DFT results

With DFT (r2SCAN), we obtain for Ni4IrPt4 (I4/mmm) a plasma frequency of 5.25 eV, a rms Fermi velocity of 3.95 ×10⁵ m/s, a resistivity times mean free path of 8.81 ×10⁻¹⁶ Ω m², a lowest plasma frequency of 5.16 eV, a highest plasma frequency of 5.30 eV and a resistivity times mean free path along best axis of 8.47 ×10⁻¹⁶ Ω m².
Calculations on Fr2CuH3 (C2/c) with r²SCAN shifted to the HSE06 gap yield a refractive index at 589 nm (at 9° from a) of 2.01, a refractive index at 589 nm (nearly perpendicular to the ab plane) of 2.04 and a refractive index at 589 nm (along b) of 2.04.
With r²SCAN+SOC, we obtain for a neutral Sr self-interstitial in SrRu2IrGa4 (R-3m) (32-atom supercell, elemental reference states) (remark: doubtful: it includes the strain energy of another functional's geometry) a formation energy of 3.68 eV.
Calculations on CsCd4P2As (P4/mmm) (in the unit cell of CsMg4P2As) with PBEsol+D3(BJ) yield a computed band gap of 0.27 eV.
With r²SCAN+rVV10, we obtain for amorphous (Al0.89La0.11)2O3 (remark: a learned potential made the glass; this method failed its lab check; its conductivities tend to be low) a Allen-Feldman thermal conductivity at 300 K of 1.26 W/(m K) and a thermal diffusivity at 300 K of 0.523 mm²/s.
Calculations on nine-layer rhombohedral barium ruthenate with DFT (r2SCAN) yield an electron density of states mass of 10 m_e, an effective density of conduction states at 300 K of 8e+20 per cm³, a distance to the next conduction band of its spin of 0.06 eV, a hole mass of 2.0 m_e, a hole density of states mass of 7.2 m_e and an effective density of valence states at 300 K of 4.9e+20 per cm³.
With DFT-PBEsol, we obtain for ScIn2AlN4 (Amm2) (at a pressure of 4 GPa) a volume of 13.5 Å³/atom.
With DFT (r2SCAN), we obtain for Na2S4O6·2H2O (C2) (remark: signs depend on the cell's orientation) a Pockels coefficient (r22) of -0.27 pm/V and a Pockels coefficient (r52) of -0.04 pm/V.
Calculations on Mg2ScTaO6 (R3) with DFT-PBEsol yield an elastic constant C13 of 102.2 GPa, an elastic constant C33 of 266.8 GPa, an elastic constant C44 of 89.60 GPa, a Poisson's ratio (Hill average) of 0.277, a longitudinal speed of sound in a polycrystal of 7.161 km/s and a transverse speed of sound in a polycrystal of 3.977 km/s.
Calculations on WMoTe4 (Cmm2) with r²SCAN+rVV10 yield an exfoliation energy of 20.2 meV/Å², an exfoliation energy of 73 meV/atom, an exfoliation energy from a better stacking of 22.0 meV/Å² and a layer ionisation energy of 4.98 eV.
Calculations on KCo2RhCl8 (R-3) with r²SCAN+U+rVV10 yield a formation energy of -1.12 eV/atom.
With r²SCAN+rVV10, we obtain for 1L WSSe (S side down) in contact with W(110) a unrelaxed work of separation of 1.61 J/m², a spacing of 2.39 Å, a work function of the contact of 5.02 eV and a change of vacuum level on adding the sheet of -1.08 eV.
With DFT (r2SCAN), we obtain for Ti2Co2Pd (P4/mbm) (remark: metallic, and in good metals electrons carry most of the heat) a bulk over shear modulus of 2.32, a longitudinal sound speed of 5.78 km/s, a transverse sound speed of 3.03 km/s, a mean sound speed of 3.39 km/s, a Debye temperature of 423 K and a minimum lattice thermal conductivity of 1.2 W/(m K).
With DFT (r2SCAN), we obtain for CaIrGa2Al2 (Pmma) a reflectance (450 nm) of 60 %, a reflectance (550 nm) of 57 %, a reflectance (633 nm) of 54 % and a reflectance (650 nm) of 53 %.
With B3LYP, we obtain for Ge5S2Te3 (Cm) a computed smallest direct gap of 1.595 eV.
Calculations on CuSbS3 (R-3) (at 600 K) with r²SCAN+rVV10 yield a median speed (heat carriers along the worst direction) of 1.6 km/s and a median lifetime (heat carriers along the worst direction) of 24 ps.
Calculations on Ca12Pd6Sn (Im-3) with DFT (r2SCAN) yield a net spin moment (with spin-orbit coupling) of 0.90 μB per formula unit.
With DFT (r2SCAN), we obtain for ScPtAuIn (F-43m) an absorption of a small sphere in water (400 to 700 nm) of 27 μm²/μm³ and an absorption of a small sphere in water (700 to 1350 nm) of 3.1 μm²/μm³.
Calculations on Pb2CdH6 (I4/mmm) with DFT (LDA) yield a volume of 11.7 Å³/atom.
With DFT (r2SCAN), we obtain for Np(PO4)F (P21/c) an energy above hull of 0.0 meV/atom, a cohesive energy of 6.02 eV/atom, a density of 6.13 g/cm³ and a formation energy with spin-orbit coupling of -3.161 eV/atom.
With DFT-PBE, we obtain for K2Si2O5 (potassium disilicate) (Cc) a formation energy of -2.51 eV/atom. In the lab, it shows a formation enthalpy of -2508.7 kJ/mol (monoclinic, 298 K).
Calculations on Rb2PbNb2O7 (Imm2) with DFT (r2SCAN) yield a volume of 15.6 Å³/atom.
With DFT (r2SCAN), we obtain for CaCoC (P21/c) a bulk modulus of 109 GPa.
Calculations on Pb2ZnO2Br2 (C2/m) (in the unit cell of Pb2ZnO2I2) with DFT (LDA) yield a lowest optical phonon at the zone centre (negative if imaginary) of 50.32 cm⁻¹.